DFT results

Task: estimate the MACE-MPA-0 (machine-learned potential) result for Sc5RhGa4 intermetallic (P4/mmm).
Answer: unit-cell volume (10 atoms) 185.7 Å³

Q: What does PET-OMAD-S (machine-learned potential) give for K2Cd2STe2 (C2/m)?
A: The conventional cell volume is 454.8 Å³ and the number of atoms in the cell is 14.

Q: What does PBEsol give for MgLaAg2Hg2 intermetallic (P-3m1)?
A: The cell volume is 134.3 Å³ and the number of atoms in the cell is 6.

Q: What does BEEF-vdW give for Ba2OSe (P4/nmm)?
A: The conventional cell volume (Z = 2) is 245.0 Å³.

Task: estimate the HSE03 result for WTi4 intermetallic (C2/m).
Answer: volume of the conventional unit cell (Z = 2) 167.7 Å³ and volume per atom 16.77 Å³

Q: What does PBEsol give for RbGeH3 (R3m)?
A: The unit cell volume (hexagonal axes) is 253.9 Å³, the number of formula units Z is 3 and the volume per atom is 16.93 Å³.

Q: What does r2SCAN give for the yttrium tungsten carbide YWC2 (Pnma)?
A: The volume of the conventional unit cell (16 atoms) is 208.3 Å³ and the volume per atom is 13.02 Å³.

Task: estimate the r2SCAN+rVV10 result for the cesium lanthanum neptunium telluride Cs3La2NpTe6 (C2/m).
Answer: unit-cell volume 1014 Å³ and number of formula units Z 2

Q: What does B3LYP give for β-gallium(II) sulfide (P6_3/mmc) (remark: it relaxed far from the starting structure)?
A: The unit cell volume is 261.3 Å³, the number of formula units Z is 4 and the volume per atom is 32.66 Å³.

Task: estimate the r2SCAN result for Cs3Fe2GaO6 (P21).
Answer: unit-cell volume 874.1 Å³ and number of atoms in the cell 48

Task: estimate the PET-OMat-S (machine-learned potential) result for Ta3Ru4Zn intermetallic (R-3m).
Answer: cell volume (hexagonal axes, Z = 3) 369.8 Å³

Q: What does PET-MAD-S 1.6 (machine-learned potential) give for Ag2ZnSiSTe3 (Cm)?
A: The volume of the unit cell is 437.9 Å³ and the number of formula units Z is 2.